We ran DFT-PBEsol on Mg2Cd3SSe4 in R3m (under biaxial strain of -1.5% in the (0001) plane) and found that its wavenumber of the lowest-lying optical phonon at the Brillouin zone centre (negative if imaginary) is 23.67 cm-1.

We ran DFT-PBEsol on hexagonal zinc sulphide (-2.4% uniaxial strain parallel to [11-20]) and found that its wavenumber of the lowest-lying optical phonon at the Brillouin zone centre (negative if imaginary) is 69.27 cm-1, its orientation-averaged phonon thermal conductivity at room temperature is 40.65 W/(m K), its κL perpendicular to c at room temperature is 40.30 W/(m K), its κL,c(300 K) is 41.35 W/(m K) and its mean phonon thermal conductivity κph at room temperature, excluding phonon-isotope scattering is 46.47 W/(m K). Measurements on unstrained ZnS (F-43m) find a thermal conductivity of 27 W/(m K) (m-ZnS grade). Measurements on unstrained ZnS (phase not stated) find a thermal conductivity of 27 W/(m K) (grade ZnS(m)). Measurements on unstrained ZnS (wurtzite, P63mc) find a thermal conductivity of 27 W/(m K) (in the basal plane).

We ran DFT-PBEsol on calcium telluride in P6_3/mmc and found that its wavenumber of the lowest-lying optical phonon at the Brillouin zone centre (negative if imaginary) is 84.64 cm-1, its orientation-averaged phonon thermal conductivity at room temperature is 5.107 W/(m K), its κL perpendicular to c at room temperature is 4.716 W/(m K), its κL,c(300 K) is 5.888 W/(m K) and its mean phonon thermal conductivity κph at room temperature, excluding phonon-isotope scattering is 5.258 W/(m K).

We ran rVV10 on Sb4Se4I3Cl in Cm and found that its wavenumber of the lowest-lying optical phonon at the Brillouin zone centre (negative if imaginary) is 22.14 cm-1.

When K2FeGeTe4 in I-42m is calculated with DFT-r2SCAN (remark: doubtful), the wavenumber of the lowest-lying optical phonon at the Brillouin zone centre (negative if imaginary) is -302.8 cm-1.

We ran DFT-HSE06 on Ti2ZnGe in I4/mmm and found that its wavenumber of the lowest-lying optical phonon at the Brillouin zone centre (negative if imaginary) is 176.7 cm-1.

We ran MACE-MPA-0 (machine-learned potential) on MoPt3 in I4/mmm and found that its wavenumber of the lowest-lying optical phonon at the Brillouin zone centre (negative if imaginary) is 98.69 cm-1.

When Ti6In2O in P-3m1 is calculated with DFT (LDA), the wavenumber of the lowest-lying optical phonon at the Brillouin zone centre (negative if imaginary) is 75.88 cm-1.

We ran DFT-PBEsol on tetragonal zirconium dioxide (+3% uniaxial strain parallel to [100]) and found that its wavenumber of the lowest-lying optical phonon at the Brillouin zone centre (negative if imaginary) is -37.65 cm-1.

We ran rVV10 on Sn3STe3Se2 in P1 and found that its wavenumber of the lowest-lying optical phonon at the Brillouin zone centre (negative if imaginary) is 49.26 cm-1.

We ran DFT-PBEsol on FeSi in Pm-3m (-2% biaxial strain in the (111) plane) and found that its wavenumber of the lowest-lying optical phonon at the Brillouin zone centre (negative if imaginary) is 282.6 cm-1.

We ran PET-OMAD-S (machine-learned potential) on Li3Sr3P2Sb in P-62m and found that its wavenumber of the lowest-lying optical phonon at the Brillouin zone centre (negative if imaginary) is 95.28 cm-1, its orientation-averaged phonon thermal conductivity at room temperature is 2.403 W/(m K), its κL perpendicular to c at room temperature is 1.964 W/(m K), its κL,c(300 K) is 3.281 W/(m K) and its mean phonon thermal conductivity κph at room temperature, excluding phonon-isotope scattering is 2.413 W/(m K).

We ran DFT-PBEsol on WRh2Al in P4/mmm and found that its wavenumber of the lowest-lying optical phonon at the Brillouin zone centre (negative if imaginary) is 144.2 cm-1, its phonon-limited in-plane resistivity ρab at room temperature is 8.848 μΩ cm, its c-axis electron-phonon resistivity at room temperature is 5.856 μΩ cm, its dimensionless electron–phonon coupling λel-ph is 0.193 and its average distance an electron travels between collisions at room temperature is 23.29 nm.

We ran DFT-PBEsol on ScCo4Zn in F-43m (+4.5% uniaxial strain parallel to [111]) and found that its wavenumber of the lowest-lying optical phonon at the Brillouin zone centre (negative if imaginary) is 118.8 cm-1.

We ran MACE-MPA-0 (machine-learned potential) on paramontroseite VO2 in Pnma (+1% biaxial strain in the (001) plane) (remark: doubtful: it relaxed to a cell whose proportions differ from the given one's by over 8%) and found that its wavenumber of the lowest-lying optical phonon at the Brillouin zone centre (negative if imaginary) is 65.52 cm-1.

When Hg4SSeTe2 in P-42m is calculated with PET-MAD-S 1.6 (machine-learned potential), the wavenumber of the lowest-lying optical phonon at the Brillouin zone centre (negative if imaginary) is 22.24 cm-1.

We ran HISS on B19 MoRh in Pmma and found that its wavenumber of the lowest-lying optical phonon at the Brillouin zone centre (negative if imaginary) is -115.9 cm-1.

We ran DFT-PBEsol on MgCd2WO6 in R3 (sheared by +1.5% between the [0001] and [11-20] axes) and found that its wavenumber of the lowest-lying optical phonon at the Brillouin zone centre (negative if imaginary) is 40.01 cm-1, its relative permittivity εr (electronic contribution, averaged over directions) is 5.524 and its orientationally averaged refractive index in the long-wavelength limit is 2.350.

When PdCuSc2 in Fm-3m (lattice fixed to that of PdCuAl2) is calculated with PET-OMAD-S (machine-learned potential), the wavenumber of the lowest-lying optical phonon at the Brillouin zone centre (negative if imaginary) is 154.4 cm-1.

We ran DFT-PBEsol on LaYSc2Au4In4 in C2/m and found that its wavenumber of the lowest-lying optical phonon at the Brillouin zone centre (negative if imaginary) is 24.68 cm-1.

When ScZr2Al in P4/mmm is calculated with SevenNet-l3i5 (machine-learned potential), the wavenumber of the lowest-lying optical phonon at the Brillouin zone centre (negative if imaginary) is 122.2 cm-1.

When aluminum tetraoxycarbide in Cmc2_1 (-1% uniaxial strain parallel to [010]) is calculated with r2SCAN+D3(BJ)-ATM, the wavenumber of the lowest-lying optical phonon at the Brillouin zone centre (negative if imaginary) is 159.2 cm-1, the relative permittivity εr (electronic contribution, averaged over directions) is 3.147 and the orientationally averaged refractive index in the long-wavelength limit is 1.774. As measured, unstrained Al4CO4 (orthorhombic) has a refractive index of 2.01 (at 589 nm, greatest principal value).

When CoCuAl4 in C2/m is calculated with MACE-MPA-0 (machine-learned potential), the wavenumber of the lowest-lying optical phonon at the Brillouin zone centre (negative if imaginary) is 98.59 cm-1.

When Ba2TlTaO6 in Fm-3m (+1.6% uniaxial strain parallel to [001]) is calculated with DFT-PBEsol, the wavenumber of the lowest-lying optical phonon at the Brillouin zone centre (negative if imaginary) is -119.4 cm-1.

When Ag2CdVTe4 in I-42m (-1.5% uniaxial strain along [001], other dimensions held) is calculated with SevenNet-0 (machine-learned potential), the wavenumber of the lowest-lying optical phonon at the Brillouin zone centre (negative if imaginary) is 23.96 cm-1.

When Ca5VO6 in C2/m (+1% uniaxial strain parallel to [010]) is calculated with DFT-r2SCAN (remark: not the ground state), the wavenumber of the lowest-lying optical phonon at the Brillouin zone centre (negative if imaginary) is 187.3 cm-1.

We ran rev-vdW-DF2 on Hf2Ge in I4/mcm (-3% biaxial strain in the (001) plane) and found that its wavenumber of the lowest-lying optical phonon at the Brillouin zone centre (negative if imaginary) is 100.2 cm-1.

We ran PET-MAD-S 1.6 (machine-learned potential) on SrPbMgH6 in P3m1 and found that its wavenumber of the lowest-lying optical phonon at the Brillouin zone centre (negative if imaginary) is -191.5 cm-1.

When BaScLiSSe2 in Cmcm (under biaxial strain of +1% in the (100) plane) is calculated with DFT-r2SCAN, the wavenumber of the lowest-lying optical phonon at the Brillouin zone centre (negative if imaginary) is 62.85 cm-1, the relative permittivity εr (electronic contribution, averaged over directions) is 6.185 and the orientationally averaged refractive index in the long-wavelength limit is 2.487.

When MgCd2Zn in Fm-3m is calculated with PET-OMAD-S (machine-learned potential), the wavenumber of the lowest-lying optical phonon at the Brillouin zone centre (negative if imaginary) is 89.14 cm-1.

We ran DFT-r2SCAN on InAlSe2 in C2/m (lattice fixed to that of InAlS2) and found that its wavenumber of the lowest-lying optical phonon at the Brillouin zone centre (negative if imaginary) is 39.85 cm-1.

We ran MACE-MPA-0 (machine-learned potential) on La3Si2N3O4 in I-4m2 and found that its wavenumber of the lowest-lying optical phonon at the Brillouin zone centre (negative if imaginary) is 91.32 cm-1.